DFT results

Crystal; Symmetry; Case; Theory; Remark; Result; experiment
Ti4SiC2; Cmcm; (100) surface, ending in Ti4SiC2 over Ti4SiC2; r²SCAN; -; "outward shift δz of outer Si atoms with respect to mid-slab 0.17 Å; outward shift δz of outer C atoms with respect to mid-slab -0.11 Å"; -
Y2O2Te; P6_3/mmc; -; r²SCAN; -; "distance between the nearest yttrium and oxygen atoms 2.26 Å; distance between the nearest yttrium and tellurium atoms 3.15 Å"; -
CaBeZr2N4; Cmcm; -; r²SCAN; -; "Be quadrupolar coupling constant CQ (absolute value) 0.378 MHz; max. NQR freq. (Be) 0.192 MHz; Vzz(Zr) -2.14 ×10²¹ V/m²; asymmetry parameter of the electric field gradient at Zr 0.75; Zr quadrupolar coupling constant CQ (absolute value) 9.09 MHz; max. NQR freq. (Zr) 2.51 MHz"; -
KCoInCl6; C2; -; HSE; -; calculated smallest valence-to-conduction band separation at the same k-point 4.50 eV; -
C16H12FNO3; P-1; -; r2SCAN+rVV10; -; me* 6.80 m_e; -
Sb8Se9S3; P-1; hole carriers; r2SCAN + SOC; The undoped crystal's own electrons and holes change the coefficient by 10 μV/K or more up to 10¹⁸ per cm³ at 900 K, and the second set's often at heavier doping and lower temperature too. Those values hang on the gap, and on giving electrons and holes the same relaxation time. r2SCAN usually makes a gap too narrow. In the DFT code and without spin-orbit coupling, HSE06 gives these bands a gap of 1.48 eV; "300 K Seebeck coefficient when doped to 1e+18 carriers per cubic centimeter 594 uV/K; 300 K Seebeck coefficient when doped to 1e+19 carriers per cubic centimeter 397 uV/K; 300 K Seebeck coefficient when doped to 1e+20 carriers per cubic centimeter 204 uV/K; 300 K Seebeck coefficient when doped to 1e+21 carriers per cubic centimeter 43 uV/K"; -
Li3Sc(BO3)2; P21/c; at 600 K; r²SCAN; -; "κL,a 3.3 W m⁻¹ K⁻¹; b-direction phonon thermal conductivity kph 2.6 W m⁻¹ K⁻¹; κ_lat (c axis) 3.0 W m⁻¹ K⁻¹"; -
Ta2Co2AlSb; I-42d; hole carriers; r2SCAN + SOC; The undoped crystal's own electrons and holes change the coefficient by 10 μV/K or more up to 10¹⁹ per cm³ at 900 K, and the second set's often at heavier doping and lower temperature too. Those values hang on the gap, and on giving electrons and holes the same relaxation time. HSE06 gives these bands a gap of 1.31 eV; "peak τ-scaled power factor σS²/τ at room temperature 23 ×10¹⁰ W/(m K² s); peak τ-scaled power factor σS²/τ at 600 K 46 ×10¹⁰ W/(m K² s); peak τ-scaled power factor σS²/τ at 900 K 55 ×10¹⁰ W/(m K² s)"; -
Y3Ag2Si4; C2/m; -; r²SCAN; -; compression modulus 96 GPa; -
Zn3GaAlSe6; R3; -; r²SCAN; -; "number of 3d electrons per zinc atom in filled states 10; centroid of the occupied Zn 3d PDOS (E_VBM = 0) -6.37 eV; number of 4s electrons per gallium atom in filled states 1.0; centroid of the occupied Ga 4s PDOS (E_VBM = 0) -7.30 eV; number of 4p electrons per gallium atom in filled states 1.7; number of 3p electrons per aluminum atom in filled states 1.6"; -
Fm-3m NaF(100) on Fm-3m KBr(100), fit 2; -; -; r2SCAN+rVV10; -; "W_sep 0.225 J m-2; shortest distance across the interface 2.84 Å; interfacial dipole -0.375 eV"; -
Sr3GeO5; P-43m; at 10 GPa; GGA-PBEsol; -; lowest Γ-point phonon frequency excluding acoustic modes (imaginary reported as negative) 55.35 cm⁻¹; -
CrRh3Ga2; Cmmm; -; r²SCAN; -; product of resistivity and electron mean free path along the least favourable axis 24.2 ×10⁻¹⁶ Ω m²; -
C4H11ClSi; Pna21; -; r2SCAN+rVV10; -; "distance between the nearest carbon and hydrogen atoms 1.09 Å; distance between the nearest carbon and chlorine atoms 1.81 Å; distance between the nearest silicon and carbon atoms 1.86 Å"; -
MgH4C4O6; C2/c; -; r2SCAN shifted to the HSE06 gap; -; "index of refraction for 589 nm light polarized perpendicular to the bc-plane 1.51; index of refraction along c at a wavelength of 589 nm 1.63; refractive index along the b axis at 589 nm 1.64"; -
SrLaCoRuO6; Pc; -; r2SCAN+U; -; "me* at 10° from c 9.9 m_e; effective mass of electrons along the crystallographic b axis 23 m_e; effective electron mass at 10° to the a* axis 25 m_e"; -
Ca2YMgS4; P2/m; -; r²SCAN; -; "reflectance dip wavelength 620 nm; reflectance at the dip 4 %"; -
Mg3MnSe4; Pmn2_1; at 300 K; r2SCAN+rVV10; -; "50% quantile of the κL-weighted phonon frequency distribution 40 cm⁻¹; 90% quantile of the κL-weighted phonon frequency distribution 93 cm⁻¹"; -
AgVAsO6; C2/c; -; HSE; -; calculated bandgap energy 1.8 eV; -
BaB2O4; R-3c; (0001) surface, ending in Ba over B3O6, from the bulk band edges; r²SCAN; -; conduction band minimum below the vacuum level 0.5 eV; -
NaBaP; P-62m; holes; r2SCAN + SOC; -; "900 K Seebeck coefficient when doped to 1e+18 carriers per cubic centimeter 647 uV/K; 900 K Seebeck coefficient when doped to 1e+19 carriers per cubic centimeter 454 uV/K; 900 K Seebeck coefficient when doped to 1e+20 carriers per cubic centimeter 273 uV/K; 900 K Seebeck coefficient when doped to 1e+21 carriers per cubic centimeter 157 uV/K"; -
Pd4Te; Fdd2; -; r²SCAN; -; "mass per unit volume 11.09 g/cm^3; energy above the convex hull of competing phases 49 meV per atom; E_coh per atom 3.92 eV/atom; electronic density of states at the Fermi level N(EF) 0.65 per eV per atom"; Pd4Te (primitive cubic): density 11.4 g/cm³ (pycnometry)
La4N2Te2Se; C2/m; -; r2SCAN+rVV10; -; "highest phonon frequency ω_max 568 cm⁻¹; frequency of the highest longitudinal optical (LO) mode at the Γ point 568 cm⁻¹; DOS-weighted average phonon frequency ωav 177 cm⁻¹; ΘD from the first moment of the phonon DOS 340 K; largest phonon band gap 100 cm⁻¹; vibrational zero-point energy 32.9 meV per atom"; -
C6N6O3; P2_1; +0.75% biaxial strain in the (001) plane; HSE06+D3(BJ); -; calculated Eg^dir 3.935 eV; -